First-principles data

Sc3S4 (C2/m, monoclinic); DFT (PBEsol); unit cell volume (Z = 2) 270.4 Å³
CrV2Te3 (Cmcm, orthorhombic); r2SCAN+rVV10; unit cell volume 545.8 Å³; number of atoms in the cell 24